CuHf3N (Cmcm) | DFT-r2SCAN | Hf 5d orbital occupancy per atom: 2.9 | band center ε_5d − E_F of occupied Hf states: -2.39 eV | Cu 3d orbital occupancy per atom: 9.6 | band center ε_3d − E_F of occupied Cu states: -3.77 eV | N 2p orbital occupancy per atom: 4.1 | band center ε_2p − E_F of occupied N states: -5.35 eV
BaTiNb2O8 (C2/m) | SevenNet-l3i5+D3(BJ) (machine-learned potential) | lowest q = 0 optical phonon frequency ν_opt (minus sign if imaginary): 19.28 cm^-1
magnesium titanate perovskite (Pnma) | r²SCAN shifted to the HSE06 gap | long-wavelength refractive index: 2.22 | optical permittivity ε_opt: 4.94 | real part of the complex refractive index at 589 nm: 2.31 | zero-frequency electronic birefringence Δn(0): 0.033 | birefringence at 589 nm: 0.042 | V-number: 19 [measured: MgTiO3 (geikielite (hexagonal), R-3): refractive index 2.19 (mean index)]
Al8Sc (I4/mmm) | DFT-r2SCAN | V_zz(Sc): 0.08 ×10²¹ V/m² | η_Q(Sc): 0.00 | magnitude of the Sc quadrupole coupling constant: 0.449 MHz | highest-frequency Sc NQR line: 0.096 MHz
Ba3MgRu2O9 (P63/mmc) | DFT-r2SCAN | bulk modulus: 118 GPa
Co2Tl3KCl8 (P-3m1) | r²SCAN+U+rVV10 | E above hull: 78 meV atom⁻¹ | volumetric mass density: 4.22 g/cm3 | heat of formation with spin-orbit effects included: -1.167 eV per atom
VS (Pnma), (110) surface, 5.5 Å film | DFT-r2SCAN (remark: doubtful) | net magnetization: 0.25 μB/atom
GaPd2MgSr (I-4m2) | vdW-DF3-opt2 | calculated E_g: 0.00 eV
Sc3Ag8 (C2/m) | DFT-r2SCAN | density of states at the Fermi level: 0.47 per eV per atom
ZnInGaSe3S (P1) | r²SCAN+rVV10 | electron DOS effective mass: 0.18 m_e | electron effective density of states (Nc) at 300 K: 2e+18 per cm³ | gap to the next-higher conduction band: 1.34 eV | hole effective mass: 0.88 m_e | m_h* (DOS): 1.8 m_e | effective density of states in the valence band at 300 K: 6.1e+19 per cm³
Hf2TiNi2Pd2As4 (Pm) | DFT-r2SCAN | Pd 4d orbital occupancy per atom: 9.1 | band center ε_4d − E_F of occupied Pd states: -4.14 eV | As 4s orbital occupancy per atom: 1.6 | band center ε_4s − E_F of occupied As states: -12.19 eV | As 4p orbital occupancy per atom: 3.8 | band center ε_4p − E_F of occupied As states: -4.35 eV
GeMoO5 (P4/n) | r²SCAN+U+rVV10 | volumetric mass density: 4.91 g/cm3 | E_hull (compound itself excluded from the hull): 63 meV atom⁻¹
Ga2Co6Gd3 (Im-3m) | PBE+U | a: 8.942 angstrom
PtCaCN (P4/nmm) | vdW-DF3-opt2 | DOS near E_F (about ±0.2 eV): 0.211 states/eV per atom
Pu2KBr6 (P-31m) | r²SCAN+U | local magnetic moment on Pu: 5.21 μB
CaIrF6 (C2/m) | DFT-HSE06 | calculated minimum direct band gap: 2.17 eV